r²SCAN+rVV10 with HSE06 band edges gives antisite Sr on the Sn sublattice (Sr_Sn) in Sr2SnS4 (space group Ama2, no. 40) (growth conditions most conducive to defect formation) a formation energy with the Fermi level at midgap of 3.04 eV.
r²SCAN with HSE06 band edges predicts that a Sn atom occupying an In lattice site (Sn_In) in BaIn2O4 (space group P2_1/m, no. 11) (at (0.84, 0.25, 0.89), Wyckoff 2e, for the growth condition that minimizes the defect's E_f) has a formation energy with the Fermi level at midgap of -0.57 eV.
r²SCAN with HSE06 band edges gives a Na atom occupying a Li lattice site (Na_Li) in beta-trilithium phosphate (Wyckoff site 2a, (x, y, z) = (0, 0.16, 0), atomic chemical potentials minimizing the defect formation energy) a formation energy with the Fermi level at midgap of 0.27 eV.
r²SCAN+rVV10 with HSE06 band edges gives antisite Sb on the Ga sublattice (Sb_Ga) in Ga4Sb3As (space group I-42m, no. 121) (growth conditions most conducive to defect formation) a formation energy with the Fermi level at midgap of 1.62 eV.
r²SCAN with HSE06 band edges predicts that a vacancy on the O sublattice (V_O) in In6MoO12 (space group R-3, no. 148) (18f site at (0.02, 0.18, 0.88), most favorable growth conditions for the defect) (remark: further charges may be stable) has a formation energy with the Fermi level at midgap of -1.38 eV.
r²SCAN with HSE06 band edges gives C on As's site in InAl3As4 (space group P-43m) (in the growth that favours it most) a formation energy with the Fermi level at midgap of 1.31 eV.
r²SCAN with HSE06 band edges predicts that a Mg atom occupying a Ga lattice site (Mg_Ga) in chalcopyrite GaAlN2 (growth conditions most conducive to defect formation) (remark: further charges may be stable) has a formation energy with the Fermi level at midgap of 0.85 eV.
r²SCAN+rVV10 with HSE06 band edges predicts that a F atom occupying a Se lattice site (F_Se) in BaAsSe3 (space group P2_1/c, no. 14) (at (0.13, 0.19, 0.95), Wyckoff 4e, for the growth condition that minimizes the defect's E_f) (remark: further charges may be stable) has a formation energy with the Fermi level at midgap of 1.23 eV.
r²SCAN with HSE06 band edges predicts that an O atom occupying an As lattice site (O_As) in CuGa3As2Se2 (space group P-4m2, no. 115) (growth conditions most conducive to defect formation) (remark: further charges may be stable) has a formation energy with the Fermi level at midgap of 2.50 eV.
r²SCAN+rVV10 with HSE06 band edges gives Mg on Zn's site in MgZnTe2 (space group P-4m2) (in the growth that favours it most) a formation energy with the Fermi level at midgap of -0.05 eV.
r²SCAN with HSE06 band edges gives a N atom occupying an O lattice site (N_O) in cubic dysprosia (growth conditions most conducive to defect formation) a formation energy with the Fermi level at midgap of 1.75 eV.
r²SCAN with HSE06 band edges gives a Ni atom occupying a Zn lattice site (Ni_Zn) in AgZn2GaO4 (space group I-42m, no. 121) (Δμ from equilibrium with the host's decomposition products) (remark: further charges may be stable) a formation energy with the Fermi level at midgap of 0.85 eV.
r²SCAN+rVV10 with HSE06 band edges predicts that a vacancy on the Ga sublattice (V_Ga) in BaGa2As2 (space group P2_1/c, no. 14) (at (0.44, 0.01, 0.76), Wyckoff 4e, for the growth condition that minimizes the defect's E_f) has a formation energy with the Fermi level at midgap of 1.44 eV.
r²SCAN with HSE06 band edges predicts that Cl on O's site in delafossite CuInO2 (space group R-3m) (in the growth that favours it most) has a formation energy with the Fermi level at midgap of 2.34 eV.
r²SCAN with HSE06 band edges gives Tb on Li's site in LiGaW2O8 (space group P2/c) (in the growth that favours it most) a formation energy with the Fermi level at midgap of -1.08 eV.
r²SCAN with HSE06 band edges gives Mg on Nd's site in NdBi2O4I (space group P4/mmm) (in the growth that favours it most) (remark: further charges may be stable) a formation energy with the Fermi level at midgap of 1.87 eV.